DFT results

When Sc2HfZrAs4 in P2/m is calculated with r2SCAN meta-GGA, the electron occupation of the 3d subshell per scandium atom is 1.9, the occupied Sc 3d band centre relative to EF is -3.13 eV, the electron occupation of the 5d subshell per hafnium atom is 3.0, the electron occupation of the 4d subshell per zirconium atom is 3.0, the occupied Zr 4d band centre relative to EF is -3.35 eV and the electron occupation of the 4s subshell per arsenic atom is 1.5.
We ran r2SCAN meta-GGA on ZrTi2Pd4Sb4 in I-42m and found that its electron occupation of the 4d subshell per zirconium atom is 3.0, its normalized first moment of the occupied Zr 4d projected density of states about the VBM is -2.32 eV, its electron occupation of the 3d subshell per titanium atom is 2.8, its normalized first moment of the occupied Ti 3d projected density of states about the VBM is -1.75 eV, its electron occupation of the 4d subshell per palladium atom is 9.2 and its normalized first moment of the occupied Pd 4d projected density of states about the VBM is -3.82 eV.
We ran r2SCAN+U+rVV10 on Au2VBr6 in C2/c and found that its electron occupation of the 5d subshell per gold atom is 9.7, its occupied Au 5d band centre relative to EF is -2.71 eV, its electron occupation of the 3d subshell per vanadium atom is 3.5, its occupied V 3d band centre relative to EF is -2.68 eV, its electron occupation of the 4p subshell per bromine atom is 5.3 and its occupied Br 4p band centre relative to EF is -2.77 eV.
We ran r2SCAN+rVV10 on La4Bi2SbN2 in C2/m and found that its electron occupation of the 2p subshell per nitrogen atom is 3.8 and its occupied N 2p band centre relative to EF is -2.34 eV.
We ran r2SCAN+rVV10 on C28H32CdN2O4P2S4 in P-1 and found that its electron occupation of the 3p subshell per sulfur atom is 4.7 and its normalized first moment of the occupied S 3p projected density of states about the VBM is -1.72 eV.
When C11H11NO6 in P-1 is calculated with r2SCAN+rVV10, the electron occupation of the 2p subshell per nitrogen atom is 2.0 and the normalized first moment of the occupied N 2p projected density of states about the VBM is -7.36 eV.
When Y5ZrRh6 in Immm is calculated with r2SCAN meta-GGA, the electron occupation of the 4d subshell per yttrium atom is 2.0, the occupied Y 4d band centre relative to EF is -2.66 eV, the electron occupation of the 4d subshell per zirconium atom is 2.8, the occupied Zr 4d band centre relative to EF is -2.88 eV, the electron occupation of the 4d subshell per rhodium atom is 8.4 and the occupied Rh 4d band centre relative to EF is -2.64 eV.
When Li2GeSeS2 in Cmc21 is calculated with r2SCAN meta-GGA, the electron occupation of the 4s subshell per germanium atom is 1.2, the normalized first moment of the occupied Ge 4s projected density of states about the VBM is -9.33 eV, the electron occupation of the 4p subshell per germanium atom is 2.2, the electron occupation of the 4p subshell per selenium atom is 4.6, the normalized first moment of the occupied Se 4p projected density of states about the VBM is -1.97 eV and the electron occupation of the 3p subshell per sulfur atom is 4.9.